Simulation summary

Ga4SbAs3 in P-43m | PET-OMAD-S (machine-learned potential) | unit cell volume 192.9 Å³ | number of atoms in the cell 8
cubic perovskite PTO | r2SCAN | unit cell volume (Z = 1) 61.14 Å³
SiO2 in P21 | SCAN+rVV10 | unit cell volume (12 atoms) 172.3 Å³
NSF in P1 | r2SCAN+rVV10 | unit cell volume 256.8 Å³ | number of formula units Z 5
TlC4F in P1 | r2SCAN+rVV10 | unit cell volume 244.6 Å³ | number of atoms in the cell 18
ScMg2Al in P4/mmm | r2SCAN | unit cell volume 82.16 Å³ | number of formula units Z 1
In2BAlSbAs3 in Cm | PBEsol | unit cell volume 388.6 Å³ | number of formula units Z 2
Y15Bi4Mg5AsSe15 in R-3m | r2SCAN+rVV10 | unit cell volume (hexagonal axes) 3025 Å³ | number of formula units Z 3 | volume per atom 25.21 Å³
Rb2TeO2F4 in I4/m | SevenNet-0 (machine-learned potential) | unit cell volume 377.1 Å³ | number of atoms in the cell 18
LiI (lithium iodide) in Fm-3m | PW91 | unit cell volume 217.8 Å³ | number of atoms in the cell 8 | volume per atom 27.23 Å³
GaIn2N3 in Amm2 | PET-MAD-S 1.6 (machine-learned potential) | unit cell volume 326.0 Å³ | number of atoms in the cell 24
AlTeBr in Pnma | r2SCAN+D4 | unit cell volume 395.3 Å³ | number of formula units Z 4